Calculated properties

Within DFT (r2SCAN), the 99Ru Mössbauer spectrum of MgV3Ru4 [P4/mmm] is found to have a mean isomer shift against Ru metal of 0.00 mm/s.

Ru-99 Moessbauer spectrometry of Hf6CoRu5 [Immm] was studied in DFT (r2SCAN), where its mean isomer shift against Ru metal equals -0.04 mm/s.

Within DFT (r2SCAN), Ru-99 Moessbauer spectrometry of Ni2Ru3Rh6 [P-1] is found to have a mean isomer shift against Ru metal of 0.00 mm/s.